Calculated properties

r²SCAN predicts that NiFeCr<sub>4</sub>S<sub>8</sub> (space group F-43m) has a saturation magnetization of 0.29 T and a spin polarisation at the Fermi level of 100 %.